Computed values

Q: What does r2SCAN give for Ca₂Y₂AgAuTe₆ in Amm2, No. 38 (-1% (001) biaxial strain)?
A: The length of lattice vector a is 11.31 Å, the lattice constant b is 4.260 Å, the cell parameter along the c axis is 14.60 Å, the ρ is 6.269 g/cm3, the average nearest-neighbour interatomic distance is 2.901 Å and the shortest Te–neighbor distance in the first coordination shell is 2.741 Å.

Q: What does r2SCAN give for Ba2BiScO6 in Fm-3m?
A: The shortest Bi–O bond length is 2.09 Å, the shortest Sc–O bond length is 2.10 Å and the shortest Ba–O bond length is 2.96 Å.